Calculated properties

Calculations on Ag3PTe4 (Pmn21) with HSE yield a HSE06 hole complexity factor of 1.0, a minimum effective mass of holes over all directions at the HSE06 level of 0.17 m_0, a HSE06 hole effective mass along the heaviest direction of 0.86 m_0, a smallest HSE06 direct gap between the top two valence bands near the band edge of 0.11 eV, an assured hole Fermi surface complexity factor (HSE06) of 1.0 and an assured hole DOS mass m_dh calculated with the HSE06 hybrid functional of 0.33 m_0.
With HSE06+SOC, we obtain for n-type carriers in AgCd₂InS₄ (No. 121) a Seebeck coefficient at 600 K and a carrier concentration of 1e+18 cm⁻³ of -359 uV/K, a Seebeck coefficient at 600 K and a carrier concentration of 1e+19 cm⁻³ of -175 uV/K and a Seebeck coefficient at 600 K and a carrier concentration of 1e+20 cm⁻³ of -55 uV/K.
Calculations on NaTlIn2Cl4 (P2/m) with r2SCAN+rVV10 yield a calculated minimum direct band gap of 1.49 eV and a calculated energy gap including spin-orbit interaction of 1.36 eV.
Calculations on Y₃Ni₂MnAl₃ (No. 189) with vdW-DF-cx yield a net magnetic moment μ of 0.33 μB per atom.